r²SCAN predicts that monoclinic AlNbO4 (C2/m) has an ε_misfit on Si(111) (best simple lattice match) of 2.2 %.
r²SCAN gives GdPd2Si2 (I4/mmm) a maximum spin moment within an atomic sphere of 7.11 μ_B.
r²SCAN predicts that Ga substituting for Si at the ScSi(010)/Si(001) interface (1.69×10¹⁴ cm⁻²) (remark: the Fermi level reaches a band edge; a lone dopant may differ; an idealized interface; this method failed its lab check) has an n-type Schottky barrier height of 0.00 eV and a Schottky barrier height to p-type material, φ_Bp of 0.78 eV.
r²SCAN gives ZrNiGe2 (P4/nmm) a nearest-neighbour bond length d(Ni–Ge) of 2.38 Å, a nearest-neighbour spacing d(Ge–Ge) of 2.67 Å and a nearest-neighbour bond length d(Zr–Ge) of 2.82 Å.
PBEsol+SOC gives Ge5Te6 (R-3m) a Δ_SC of 0.31 meV, a superconducting gap spread of 42 %, a London penetration length of 70 nm, a ξ of 200 nm, an electronic heat capacity coefficient renormalised by electron-phonon coupling of 24 mJ/(K² mol of formula units) and a Fermi-level density of states g(E_F) summed over spin of 0.55 per eV per atom.
HSE predicts that CsRb2LuI6 (R3) has a calculated VBM–CBM gap of 4.94 eV.
r²SCAN+U gives Lu2FeTiO6 (P-1) a volume of 11.8 Å^3/atom.
r²SCAN+U predicts that BaUTaO6 (P-31c) has a volume of 17.0 Å^3/atom.
r²SCAN with HSE06 band edges predicts that interstitial H in Mg3ZnO4 (P-43m) (in the growth that favours it most) has a ΔH_f (E_F = E_VBM + E_g/2) of 0.81 eV.
r²SCAN+rVV10 with HSE06 band edges predicts that substitutional N on the Se site in 3R-GaSe (3a site (0, 0, 0.29), most favorable growth conditions for the defect) has a ΔH_f (E_F = E_VBM + E_g/2) of 1.47 eV.
r²SCAN predicts that L11 PdAg has an imaginary part of the dielectric constant due to interband transitions at 0.5 eV of 21, an imaginary part of the dielectric constant due to interband transitions at 0.75 eV of 21, an imaginary part of the dielectric constant due to interband transitions at 1 eV of 23, an imaginary part of the dielectric constant due to interband transitions at 1.25 eV of 20, an imaginary part of the dielectric constant due to interband transitions at 1.5 eV of 18 and an imaginary part of the dielectric constant due to interband transitions at 2 eV of 14.
PBEsol on HSE06 bands+SOC predicts that NaInS2 (R-3m) has a μ_n (directional avg., T = 300 K) of 66.87 cm²/Vs, an ab-plane electron mobility μ_e at T = 300 K of 74.18 cm²/Vs and a 300 K electron mobility along the crystallographic c-axis of 52.23 cm²/Vs.